Computed values

- Ge₅Si₃ (space group #215): PET-OMat-S (machine-learned potential) unit cell volume 179.1 Å³, number of formula units Z 1, volume per atom 22.39 Å³
- F₆InNi (space group #2): r2SCAN unit cell volume 98.24 Å³, number of atoms in the cell 8
- Ru₁₂Sc₂Si₇ (space group #174): r2SCAN unit cell volume (21 atoms) 301.6 Å³
- CdMgS₃Zn (space group #186): PET-OMAD-S (machine-learned potential) unit cell volume (12 atoms) 265.2 Å³
- Ca₂FGa₂N₂Na (space group #129): r2SCAN unit cell volume 242.9 Å³, number of formula units Z 2
- LuS2 (space group P21/c): r2SCAN unit cell volume (12 atoms) 229.2 Å³, volume per atom 19.10 Å³
- BiGaNb₆ (space group #200): PET-MAD-S 1.6 (machine-learned potential) unit cell volume 146.2 Å³, number of atoms in the cell 8
- PbPtCl6 (space group F-43m): r2SCAN unit cell volume (32 atoms) 846.1 Å³, volume per atom 26.44 Å³
- Hf3VC3N (space group R3m): SG4 unit cell volume (hexagonal axes) 266.9 Å³, number of formula units Z 3
- CrO₁₂TeW₂ (space group #6): PET-MAD-S 1.6 (machine-learned potential) unit cell volume (16 atoms) 213.9 Å³
- CGaHf₃ (space group #63): r2SCAN unit cell volume 339.0 Å³, number of formula units Z 4, volume per atom 16.95 Å³
- ordered Cd₀.₅Zn₀.₅Cr₂Se₄ (space group #216): r2SCAN unit cell volume (56 atoms) 1217 Å³
- Br₆IrLiRb₂ (space group #164): r2SCAN unit cell volume (Z = 1) 305.2 Å³
- B₃NaO₅ (space group #14): r2SCAN unit cell volume 1189 Å³, number of atoms in the cell 108, volume per atom 11.01 Å³
- As₄Si₂Sr₃ (space group #15): r²SCAN+rVV10 unit cell volume (Z = 4) 961.9 Å³
- α-O₅V₂ (space group #59): r²SCAN+D3 unit cell volume 174.2 Å³, number of atoms in the cell 14
- F₆LuRh (space group #148): PET-OMat-S (machine-learned potential) unit cell volume (hexagonal axes) 372.4 Å³, number of formula units Z 3, volume per atom 15.52 Å³
- GaScTe₂ (space group #166): r²SCAN+rVV10 unit cell volume (hexagonal axes, Z = 3) 331.4 Å³, volume per atom 27.62 Å³
- C₁₆H₁₁CdIN₂O (space group #2): r²SCAN+rVV10 unit cell volume 734.1 Å³, number of formula units Z 2
- BiHgLi₂ (space group #216): PET-OMat-S (machine-learned potential) unit cell volume (Z = 4) 370.3 Å³
- Ge5SSe3Te (space group I4mm): r²SCAN+SOC unit cell volume 468.7 Å³, number of formula units Z 2
- MoRuVW (space group #216): LDA unit cell volume 225.1 Å³, number of atoms in the cell 16
- tetragonal O₂Zr: PBE unit cell volume (Z = 2) 68.67 Å³
- Zr2GaSb3 (space group P-4m2): OFR2 unit cell volume (Z = 1) 132.7 Å³, volume per atom 22.11 Å³